compound	space group	system	theory	remark	result
Ga2TeS2	Cc	F_Te	DD-RSH-CAM	-	(+/-) thermodynamic transition level above the valence band edge 1.73 eV; (+/-) thermodynamic transition level below the conduction band edge 1.18 eV
CuAu-ordered InGaP2	P-4m2	Sn on In's site	DFT-HSE06	-	(+/0) thermodynamic transition level above the valence band edge 1.75 eV; (+/0) thermodynamic transition level below the conduction band edge 0.01 eV
AuPS4	P-1	Ho_Au, site 1h at 0.5 0.5 0.5	r²SCAN+rVV10 with HSE06 band edges	4f levels left out	(+/0) thermodynamic transition level above the valence band edge 0.21 eV; (+/0) thermodynamic transition level below the conduction band edge 1.66 eV
Zn8TeSe7	F-43m	Se_Zn, site 16e at 0.13 0.13 0.13	DFT-HSE06	further charges may be stable	(2+/+) thermodynamic transition level above the valence band edge 0.22 eV; (2+/+) thermodynamic transition level below the conduction band edge 1.85 eV; (+/0) thermodynamic transition level above the valence band edge 0.41 eV; (+/0) thermodynamic transition level below the conduction band edge 1.67 eV; (0/2-) thermodynamic transition level above the valence band edge 1.75 eV; (0/2-) thermodynamic transition level below the conduction band edge 0.33 eV
Al17O21N3	P1	N_Al, site 1a at 0.74 0.37 0.51	r²SCAN with HSE06 band edges	further charges may be stable	(2-/3-) thermodynamic transition level above the valence band edge 3.85 eV; (2-/3-) thermodynamic transition level below the conduction band edge 2.02 eV; (3-/4-) thermodynamic transition level above the valence band edge 5.63 eV; (3-/4-) thermodynamic transition level below the conduction band edge 0.24 eV
Tb2SiCl2	P-3m1	Si vacancy	DFT-HSE06	further charges may be stable; 4f levels left out	(2+/+) thermodynamic transition level above the valence band edge 0.15 eV; (2+/+) thermodynamic transition level below the conduction band edge 0.03 eV; (+/0) thermodynamic transition level above the valence band edge 0.19 eV; (+/0) thermodynamic transition level below the conduction band edge 0.00 eV
Ba3Ca2Si2N6	C2/c	V_Ca	DD-RSH-CAM	further charges may be stable	(-/2-) thermodynamic transition level above the valence band edge 1.30 eV; (-/2-) thermodynamic transition level below the conduction band edge 1.81 eV
Cu2GaAlTe4	I-4	Mg_Al	r²SCAN+rVV10 with HSE06 band edges	-	(0/-) thermodynamic transition level above the valence band edge 0.04 eV; (0/-) thermodynamic transition level below the conduction band edge 1.55 eV
BaCa(CO3)2	P321	interstitial H	r²SCAN with HSE06 band edges	-	(+/-) thermodynamic transition level above the valence band edge 3.43 eV; (+/-) thermodynamic transition level below the conduction band edge 2.67 eV
wurtzite-derived BeSiN2	-	P_Si	r²SCAN with HSE06 band edges	further charges may be stable	(+/-) thermodynamic transition level above the valence band edge 5.43 eV; (+/-) thermodynamic transition level below the conduction band edge 1.07 eV; (-/3-) thermodynamic transition level above the valence band edge 6.25 eV; (-/3-) thermodynamic transition level below the conduction band edge 0.25 eV
amorphous ZrO2	-	interstitial Ti, mean over sites	DFT-HSE06	this method failed its lab check; a learned potential made the glass	(4+/3+) thermodynamic transition level above the valence band edge 2.77 eV; (4+/3+) thermodynamic transition level below the conduction band edge 2.44 eV; (3+/2+) thermodynamic transition level above the valence band edge 3.82 eV; (3+/2+) thermodynamic transition level below the conduction band edge 1.39 eV; (2+/+) thermodynamic transition level above the valence band edge 4.32 eV; (2+/+) thermodynamic transition level below the conduction band edge 0.89 eV
BaGaAlTe4	P4/nbm	V_Ga	r²SCAN+rVV10 with HSE06 band edges	further charges may be stable	(2+/+) thermodynamic transition level above the valence band edge 0.33 eV; (2+/+) thermodynamic transition level below the conduction band edge 1.34 eV; (+/-) thermodynamic transition level above the valence band edge 0.74 eV; (+/-) thermodynamic transition level below the conduction band edge 0.93 eV
As2Se3	C2/m	V_Se, site 4i at 0.47 0 0.71	DFT-HSE06	further charges may be stable	(2+/0) thermodynamic transition level above the valence band edge 0.67 eV; (2+/0) thermodynamic transition level below the conduction band edge 0.34 eV
AlN	-	C_N-B_Al associate	PBE0	-	(2+/0) thermodynamic transition level above the valence band edge 1.51 eV; (0/-) thermodynamic transition level above the valence band edge 2.38 eV
Cs2CdSn3Se8	P212121	N_Se, site 4a at 0.02 0.11 0.74	DFT-HSE06	further charges may be stable	(0/-) thermodynamic transition level above the valence band edge 0.96 eV; (0/-) thermodynamic transition level below the conduction band edge 1.06 eV
Ba2AlNbO6	Fm-3m	N_O	r²SCAN with HSE06 band edges	-	(+/0) thermodynamic transition level above the valence band edge 1.46 eV; (+/0) thermodynamic transition level below the conduction band edge 3.02 eV; (0/-) thermodynamic transition level above the valence band edge 1.70 eV; (0/-) thermodynamic transition level below the conduction band edge 2.79 eV
Cd3ZnTe4	P-43m	F_Te	DFT-HSE06	-	(+/-) thermodynamic transition level above the valence band edge 1.30 eV; (+/-) thermodynamic transition level below the conduction band edge 0.41 eV
Ca5Ge3O11	P-1	interstitial Ca	DFT-HSE06	further charges may be stable	(2+/0) thermodynamic transition level above the valence band edge 3.76 eV; (2+/0) thermodynamic transition level below the conduction band edge 1.43 eV
Cu2GaBS4	I-4	V_B	DFT-HSE06	-	(-/2-) thermodynamic transition level above the valence band edge 1.11 eV; (-/2-) thermodynamic transition level below the conduction band edge 1.97 eV; (2-/3-) thermodynamic transition level above the valence band edge 1.52 eV; (2-/3-) thermodynamic transition level below the conduction band edge 1.56 eV
MgCd3Te4	P-43m	Li on Mg's site	r²SCAN+rVV10 with HSE06 band edges	further charges may be stable	(0/-) thermodynamic transition level above the valence band edge 0.13 eV; (0/-) thermodynamic transition level below the conduction band edge 1.87 eV
Ba3ThSe5S2	Imm2	N on S's site	DFT-HSE06	-	(+/0) thermodynamic transition level above the valence band edge 0.34 eV; (+/0) thermodynamic transition level below the conduction band edge 2.14 eV; (0/-) thermodynamic transition level above the valence band edge 1.22 eV; (0/-) thermodynamic transition level below the conduction band edge 1.27 eV
Sr6Y2Al4O15	C2	Sr_Y	r²SCAN with HSE06 band edges	further charges may be stable	(0/-) thermodynamic transition level above the valence band edge 1.32 eV; (0/-) thermodynamic transition level below the conduction band edge 4.40 eV
Bi2WO6	Aea2	V_O, site 8b at 0.23 0.25 0.71	DD-RSH-CAM	further charges may be stable; By its imaginary polar vibration the perfect crystal would distort at 0 K, and these numbers are for the undistorted form	(2+/0) thermodynamic transition level above the valence band edge 3.13 eV; (2+/0) thermodynamic transition level below the conduction band edge 0.79 eV
O'-form P2O5	-	O_i	DFT-HSE06	-	(+/0) thermodynamic transition level above the valence band edge 1.42 eV; (+/0) thermodynamic transition level below the conduction band edge 6.01 eV; (0/-) thermodynamic transition level above the valence band edge 3.33 eV; (0/-) thermodynamic transition level below the conduction band edge 4.11 eV; (-/2-) thermodynamic transition level above the valence band edge 3.46 eV; (-/2-) thermodynamic transition level below the conduction band edge 3.98 eV
Si	-	C_i-Sb_Si associate	DFT-r2SCAN	-	(2+/+) thermodynamic transition level above the valence band edge -0.16 eV; (+/0) thermodynamic transition level above the valence band edge 0.37 eV; (0/-) thermodynamic transition level above the valence band edge 0.79 eV
MgScGaO4	Imma	Li on Mg's site	DD-RSH-CAM	further charges may be stable	(0/-) thermodynamic transition level above the valence band edge 2.26 eV; (0/-) thermodynamic transition level below the conduction band edge 4.16 eV
RhTe6I3	R-3c	V_Te	DFT-HSE06	further charges may be stable	(2+/+) thermodynamic transition level above the valence band edge 0.28 eV; (2+/+) thermodynamic transition level below the conduction band edge 1.15 eV; (+/0) thermodynamic transition level above the valence band edge 0.61 eV; (+/0) thermodynamic transition level below the conduction band edge 0.82 eV; (0/2-) thermodynamic transition level above the valence band edge 1.38 eV; (0/2-) thermodynamic transition level below the conduction band edge 0.05 eV
Mg3TeO6	R-3	Mg_Te, site 3a at 0 0 0	r²SCAN with HSE06 band edges	-	(3-/4-) thermodynamic transition level above the valence band edge 4.45 eV; (3-/4-) thermodynamic transition level below the conduction band edge 0.65 eV
defect chalcopyrite ZnGa2Te4	I-4	Te on Zn's site	r²SCAN+rVV10 with HSE06 band edges	-	(2+/+) thermodynamic transition level above the valence band edge 0.07 eV; (2+/+) thermodynamic transition level below the conduction band edge 1.73 eV; (+/0) thermodynamic transition level above the valence band edge 0.52 eV; (+/0) thermodynamic transition level below the conduction band edge 1.28 eV; (0/-) thermodynamic transition level above the valence band edge 1.20 eV; (0/-) thermodynamic transition level below the conduction band edge 0.60 eV
monoclinic HfO2	P21/c	N_i-Ti_Hf associate	DFT-HSE06	Ti_Hf–N_i(-3) can rearrange into a lower defect; a lower state of Ti_Hf–N_i(-4) may be missing; Ti_Hf–N_i can rearrange into a lower defect	(3-/4-) thermodynamic transition level above the valence band edge 4.69 eV; (3-/4-) thermodynamic transition level below the conduction band edge 1.00 eV
SrMgP3O2N5	P21/c	Mg vacancy	DFT-HSE06	further charges may be stable	(-/2-) thermodynamic transition level above the valence band edge 1.07 eV; (-/2-) thermodynamic transition level below the conduction band edge 4.55 eV
CaC2-type BaO2	-	F_O	DFT-HSE06	further charges may be stable	(0/-) thermodynamic transition level above the valence band edge 0.84 eV; (0/-) thermodynamic transition level below the conduction band edge 2.98 eV